Calculated properties

1. BiCl2LiO [P4/nmm]: r²SCAN+rVV10 volume of the unit cell 187.2 Å³, number of atoms in the cell 10
2. h-RuScSi: PBEsol volume of the unit cell 135.5 Å³, number of formula units Z 3
3. O6RbRu2Sc [I-42m]: r2SCAN volume of the unit cell (Z = 2) 234.1 Å³
4. TiNb2MoC4 [P21/m]: r2SCAN volume of the unit cell 172.0 Å³, number of formula units Z 2, volume per atom 10.75 Å³
5. CsAgC2 [C2/m]: PBEsol (remark: doubtful: it relaxed to a cell whose proportions differ from the given one's by over 8%) volume of the unit cell (Z = 2) 235.8 Å³
6. MoSi2W [P4mm]: PET-OMat-S (machine-learned potential) volume of the unit cell 56.72 Å³, number of formula units Z 1
7. In3Ga2P5 [I-4m2]: HSE06 volume of the unit cell 468.7 Å³, number of formula units Z 2, volume per atom 23.43 Å³
8. F3Rh [R-3c]: PBEsol volume of the unit cell (hexagonal axes, Z = 6) 279.9 Å³
9. InSc2Te [P6_3/mmc]: HSE06 volume of the unit cell (8 atoms) 202.1 Å³
10. fluorite-type NiSi2: SevenNet-0 (machine-learned potential) volume of the unit cell 160.8 Å³, number of formula units Z 4
11. InKS [P2_1/m]: PBEsol volume of the unit cell 172.5 Å³, number of formula units Z 2
12. NbO4Ti [C2/m]: PBEsol volume of the unit cell (Z = 4) 302.1 Å³, volume per atom 12.59 Å³
13. AlGaP2 [Pmc2_1]: PET-OMat-S (machine-learned potential) volume of the unit cell (8 atoms) 167.1 Å³
14. O2Si [Pm-3m]: r²SCAN0 volume of the unit cell 1670 Å³, number of formula units Z 24
15. La8Pt17Sb14 [I4cm]: r2SCAN volume of the unit cell (Z = 4) 3490 Å³, volume per atom 22.37 Å³
16. N3Nb2V [Cm]: BEEF-vdW volume of the unit cell 123.3 Å³, number of atoms in the cell 12